Calculations on K$_2$OsCl$_4$F$_2$ (space group I4/mmm, tetragonal) with r2SCAN+rVV10 yield a magnetic moment of 0.00 μB/atom. With r2SCAN+SOC, we obtain for SrHg(SeO$_3$)$_2$ (space group R$\bar{3}$, rhombohedral) a r2SCAN gap with the coupling of 2.61 eV. With r²SCAN, we obtain for ThCrB4 (space group Pbam) a field gradient Vzz (Th) of 13.0 ×10²¹ V/m², a field gradient's asymmetry (Th) of 0.57, a quadrupole coupling size (Th) of 977 MHz, a highest NQR line (Th) of 277 MHz, a field gradient Vzz (Cr) of 4.62 ×10²¹ V/m² and a field gradient's asymmetry (Cr) of 0.24. Calculations on Ca$_2$AgAuAs$_2$ (space group P$\bar{6}$m2, hexagonal) with r²SCAN yield a volume of 22.4 Å³/atom.